We ran EAM (force field) on L11 AgPt and found that its unit cell volume (hexagonal axes, Z = 3) is 91.87 Å³ and its volume per atom is 15.31 Å³.
When IrLaSi3 in I4mm, no. 107 is calculated with PET-MAD-S 1.6 (machine-learned potential), the unit-cell volume is 180.7 Å³ and the number of formula units Z is 2.
We ran r2SCAN+rVV10 on Cl14Ni14RbSi14Y21 in P-3, no. 147 and found that its volume of the unit cell (64 atoms) is 1498 Å³.
We ran MS2 on AlGa3P4 in P-43m and found that its volume of the unit cell is 165.3 Å³ and its number of formula units Z is 1.
We ran r2SCAN meta-GGA on Ga3N3OZn in P1, no. 1 and found that its cell volume is 368.0 Å³ and its number of formula units Z is 4.
We ran revPBE on fluorite-type PtSn2 and found that its unit-cell volume (12 atoms) is 286.9 Å³.
We ran PET-OMat-S (machine-learned potential) on AlCTaTi in P-3m1, no. 164 and found that its cell volume (Z = 2) is 114.3 Å³.
When AsSc4Se3 in I4/mmm, no. 139 is calculated with r2SCAN+rVV10, the unit cell volume (16 atoms) is 323.2 Å³.
We ran BEEF-vdW on Pt2Si in I4/mmm and found that its conventional cell volume is 95.94 Å³ and its number of atoms in the cell is 6.
When LuAg4Sc3S8 in P3m1 is calculated with r2SCAN meta-GGA, the volume of the unit cell (Z = 1) is 340.6 Å³ and the volume per atom is 21.29 Å³.
We ran r2SCAN+rVV10 on Cs2HgSnTe4 in P4/nbm, no. 125 and found that its unit-cell volume is 620.0 Å³, its number of formula units Z is 2 and its volume per atom is 38.75 Å³.
We ran WC on cubic CdO2 in Pa-3, no. 205 and found that its conventional cell volume (12 atoms) is 150.0 Å³.